{"compound": "Cu4KAs2", "space_group": "R-3m", "method": "r2SCAN", "convex hull distance ΔE_hull [meV/atom]": 0.0, "cohesive energy (E_coh) [eV per atom]": 3.39, "DOS at the Fermi level [per eV per atom]": 0.28, "γ_bare [mJ/(mol K²)]": 4.62, "density [g/cm³]": 5.90}
{"compound": "Pt2NiCa2", "space_group": "Immm", "method": "r2SCAN", "convex hull distance ΔE_hull [meV/atom]": 12, "cohesive energy (E_coh) [eV per atom]": 4.81, "DOS at the Fermi level [per eV per atom]": 0.40, "γ_bare [mJ/(mol K²)]": 4.75, "density [g/cm³]": 8.82, "spin-orbit-corrected formation energy per atom [eV per atom]": -0.754}
{"compound": "Al7Cu4Y3", "space_group": "C2/m", "method": "r2SCAN", "convex hull distance ΔE_hull [meV/atom]": 73, "cohesive energy (E_coh) [eV per atom]": 4.23, "DOS at the Fermi level [per eV per atom]": 0.36, "γ_bare [mJ/(mol K²)]": 12.0, "density [g/cm³]": 4.79}
{"compound": "TiCo2Ge", "space_group": "P6_3/mmc", "method": "r2SCAN", "convex hull distance ΔE_hull [meV/atom]": 159, "cohesive energy (E_coh) [eV per atom]": 4.85, "DOS at the Fermi level [per eV per atom]": 0.37, "γ_bare [mJ/(mol K²)]": 3.52, "density [g/cm³]": 7.59}
{"compound": "BaGeF", "space_group": "R-3m", "method": "r2SCAN", "convex hull distance ΔE_hull [meV/atom]": 50, "cohesive energy (E_coh) [eV per atom]": 4.62, "DOS at the Fermi level [per eV per atom]": 0.03, "γ_bare [mJ/(mol K²)]": 0.21, "density [g/cm³]": 5.29}
{"compound": "LaPd2SiH", "space_group": "Cmcm", "method": "r2SCAN", "convex hull distance ΔE_hull [meV/atom]": 0.0, "cohesive energy (E_coh) [eV per atom]": 4.68, "DOS at the Fermi level [per eV per atom]": 0.30, "γ_bare [mJ/(mol K²)]": 3.50, "density [g/cm³]": 7.93}
{"compound": "RhWTaTi", "space_group": "P4mm", "method": "r2SCAN", "convex hull distance ΔE_hull [meV/atom]": 56, "cohesive energy (E_coh) [eV per atom]": 6.92, "DOS at the Fermi level [per eV per atom]": 0.57, "γ_bare [mJ/(mol K²)]": 5.40, "density [g/cm³]": 13.51, "spin-orbit-corrected formation energy per atom [eV per atom]": -0.401}
{"compound": "FeYbNaO3", "space_group": "C2/m", "method": "r2SCAN+U", "convex hull distance ΔE_hull [meV/atom]": 37, "DOS at the Fermi level [per eV per atom]": 0.35, "γ_bare [mJ/(mol K²)]": 4.98, "density [g/cm³]": 6.98, "spin-orbit-corrected formation energy per atom [eV per atom]": -2.411}
{"compound": "Ag3MgSr3", "space_group": "C2/m", "method": "r2SCAN", "convex hull distance ΔE_hull [meV/atom]": 14, "cohesive energy (E_coh) [eV per atom]": 2.50, "DOS at the Fermi level [per eV per atom]": 0.52, "γ_bare [mJ/(mol K²)]": 8.54, "density [g/cm³]": 4.76}
{"compound": "ZnAu2Pd5", "space_group": "I4/mmm", "method": "r2SCAN", "convex hull distance ΔE_hull [meV/atom]": 26, "cohesive energy (E_coh) [eV per atom]": 3.81, "DOS at the Fermi level [per eV per atom]": 0.63, "γ_bare [mJ/(mol K²)]": 11.84, "density [g/cm³]": 13.41, "spin-orbit-corrected formation energy per atom [eV per atom]": -0.218}
{"compound": "Zn4CoHf5", "space_group": "P4/mmm", "method": "r2SCAN", "convex hull distance ΔE_hull [meV/atom]": 21, "cohesive energy (E_coh) [eV per atom]": 4.50, "DOS at the Fermi level [per eV per atom]": 0.62, "γ_bare [mJ/(mol K²)]": 14.5, "density [g/cm³]": 11.63, "spin-orbit-corrected formation energy per atom [eV per atom]": -0.260}
{"compound": "Sr2MnCrCmO7", "space_group": "I4mm", "method": "r2SCAN+U", "convex hull distance ΔE_hull [meV/atom]": 32, "DOS at the Fermi level [per eV per atom]": 0.17, "γ_bare [×10⁻⁴ k_B/K per atom]": 0.49, "density [g/cm³]": 7.24, "total magnetic moment [μB per formula unit]": 7.58, "spin-orbit-corrected formation energy per atom [eV per atom]": -2.834}
{"compound": "Mn2Nd2BaO7", "space_group": "I4/mmm", "method": "r2SCAN+U", "convex hull distance ΔE_hull [meV/atom]": 6, "DOS at the Fermi level [per eV per atom]": 0.08, "γ_bare [mJ/(mol K²)]": 2.3, "density [g/cm³]": 6.85, "net magnetic moment excluding 4f moments [μB per formula unit]": 8}
{"compound": "GaLa3", "space_group": "Pm-3m", "method": "r2SCAN", "convex hull distance ΔE_hull [meV/atom]": 72, "cohesive energy (E_coh) [eV per atom]": 3.97, "DOS at the Fermi level [per eV per atom]": 1.44, "γ_bare [mJ/(mol K²)]": 13.52, "density [g/cm³]": 6.73}
{"compound": "V3C", "space_group": "Cmcm", "method": "r2SCAN", "convex hull distance ΔE_hull [meV/atom]": 29, "cohesive energy (E_coh) [eV per atom]": 5.81, "DOS at the Fermi level [per eV per atom]": 0.46, "γ_bare [mJ/(mol K²)]": 4.32, "density [g/cm³]": 6.38}
{"compound": "Au4TiHf", "space_group": "P4/mmm", "method": "r2SCAN", "convex hull distance ΔE_hull [meV/atom]": 4, "cohesive energy (E_coh) [eV per atom]": 4.66, "DOS at the Fermi level [per eV per atom]": 0.41, "γ_bare [mJ/(mol K²)]": 5.88, "density [g/cm³]": 15.89, "spin-orbit-corrected formation energy per atom [eV per atom]": -0.574}
{"compound": "Zn2Au2Ag", "space_group": "P4/mbm", "method": "r2SCAN", "convex hull distance ΔE_hull [meV/atom]": 30, "cohesive energy (E_coh) [eV per atom]": 2.70, "DOS at the Fermi level [per eV per atom]": 0.26, "γ_bare [mJ/(mol K²)]": 3.00, "density [g/cm³]": 12.66, "spin-orbit-corrected formation energy per atom [eV per atom]": -0.174}
{"compound": "GaAg2PdY4", "space_group": "R-3m", "method": "r2SCAN", "convex hull distance ΔE_hull [meV/atom]": 23, "cohesive energy (E_coh) [eV per atom]": 4.20, "DOS at the Fermi level [per eV per atom]": 0.63, "γ_bare [mJ/(mol K²)]": 11.84, "density [g/cm³]": 6.76}
{"compound": "Ir6RuLa12", "space_group": "R-3", "method": "r2SCAN", "convex hull distance ΔE_hull [meV/atom]": 0.0, "cohesive energy (E_coh) [eV per atom]": 5.73, "DOS at the Fermi level [per eV per atom]": 0.52, "γ_bare [mJ/(mol K²)]": 23.6, "density [g/cm³]": 8.40, "spin-orbit-corrected formation energy per atom [eV per atom]": -0.640}
{"compound": "SnCr4Se8", "space_group": "F-43m", "method": "r2SCAN", "convex hull distance ΔE_hull [meV/atom]": 5, "cohesive energy (E_coh) [eV per atom]": 3.61, "DOS at the Fermi level [per eV per atom]": 0.14, "γ_bare [mJ/(mol K²)]": 4.4, "density [g/cm³]": 5.23, "spin-orbit-corrected formation energy per atom [eV per atom]": -0.733}
{"compound": "YMnRuC2", "space_group": "I-4m2", "method": "r2SCAN", "convex hull distance ΔE_hull [meV/atom]": 256, "cohesive energy (E_coh) [eV per atom]": 5.83, "DOS at the Fermi level [per eV per atom]": 0.41, "γ_bare [mJ/(mol K²)]": 4.80, "density [g/cm³]": 7.00}
{"compound": "CoV12Si3", "space_group": "Pmmm", "method": "r2SCAN", "convex hull distance ΔE_hull [meV/atom]": 6, "cohesive energy (E_coh) [eV per atom]": 5.09, "DOS at the Fermi level [per eV per atom]": 0.92, "γ_bare [mJ/(mol K²)]": 34.7, "density [g/cm³]": 6.20}
{"compound": "Cu2CaK2Se4", "space_group": "C2/m", "method": "r2SCAN+rVV10", "convex hull distance ΔE_hull [meV/atom]": 70, "cohesive energy (E_coh) [eV per atom]": 3.62, "DOS at the Fermi level [per eV per atom]": 0.68, "γ_bare [mJ/(mol K²)]": 14.49, "density [g/cm³]": 4.19}
{"compound": "PtNi3Y2Ge4", "space_group": "P-4m2", "method": "r2SCAN", "convex hull distance ΔE_hull [meV/atom]": 3, "cohesive energy (E_coh) [eV per atom]": 5.12, "DOS at the Fermi level [per eV per atom]": 0.42, "γ_bare [mJ/(mol K²)]": 9.9, "density [g/cm³]": 8.56, "spin-orbit-corrected formation energy per atom [eV per atom]": -0.775}
{"compound": "Ce9YO20", "space_group": "P-1", "method": "r2SCAN", "convex hull distance ΔE_hull [meV/atom]": 36, "cohesive energy (E_coh) [eV per atom]": 6.86, "DOS at the Fermi level [per eV per atom]": 0.53, "γ_bare [mJ/(mol K²)]": 37.2, "density [g/cm³]": 6.92}
{"compound": "Fe5SiC", "space_group": "Cmc21", "method": "r2SCAN", "convex hull distance ΔE_hull [meV/atom]": 68, "cohesive energy (E_coh) [eV per atom]": 5.15, "DOS at the Fermi level [per eV per atom]": 0.48, "γ_bare [mJ/(mol K²)]": 7.84, "density [g/cm³]": 7.21}
{"compound": "ScNiRu2C", "space_group": "P4/mmm", "method": "r2SCAN", "convex hull distance ΔE_hull [meV/atom]": 0.0, "cohesive energy (E_coh) [eV per atom]": 6.10, "DOS at the Fermi level [per eV per atom]": 0.25, "γ_bare [mJ/(mol K²)]": 3.00, "density [g/cm³]": 8.34}
{"compound": "Pd15GaBi4", "space_group": "P4/mmm", "method": "r2SCAN", "convex hull distance ΔE_hull [meV/atom]": 20, "cohesive energy (E_coh) [eV per atom]": 3.95, "DOS at the Fermi level [per eV per atom]": 0.61, "γ_bare [mJ/(mol K²)]": 28.6, "density [g/cm³]": 12.42, "spin-orbit-corrected formation energy per atom [eV per atom]": -0.230}
{"compound": "Al3Ga4Ag2", "space_group": "C2/m", "method": "r2SCAN", "convex hull distance ΔE_hull [meV/atom]": 79, "cohesive energy (E_coh) [eV per atom]": 3.04, "DOS at the Fermi level [per eV per atom]": 0.30, "γ_bare [mJ/(mol K²)]": 6.39, "density [g/cm³]": 5.95}
{"compound": "Ni9La2Ge", "space_group": "Cmmm", "method": "r2SCAN", "convex hull distance ΔE_hull [meV/atom]": 0.0, "cohesive energy (E_coh) [eV per atom]": 4.80, "DOS at the Fermi level [per eV per atom]": 0.68, "γ_bare [mJ/(mol K²)]": 19.3, "density [g/cm³]": 8.55}
{"compound": "Zn2Ag4Mg3", "space_group": "C2/m", "method": "r2SCAN", "convex hull distance ΔE_hull [meV/atom]": 44, "cohesive energy (E_coh) [eV per atom]": 2.29, "DOS at the Fermi level [per eV per atom]": 0.24, "γ_bare [mJ/(mol K²)]": 5.13, "density [g/cm³]": 6.90}
{"compound": "Ca2ScSe3", "space_group": "Fddd", "method": "r2SCAN", "convex hull distance ΔE_hull [meV/atom]": 55, "cohesive energy (E_coh) [eV per atom]": 4.74, "DOS at the Fermi level [per eV per atom]": 0.44, "γ_bare [mJ/(mol K²)]": 6.18, "density [g/cm³]": 4.21}